Crystal, Theory, Remark, Total spin moment [μB per formula unit]
double perovskite Ba2CoWO6, r2SCAN+D4, in its own antiferromagnetic order, 0.00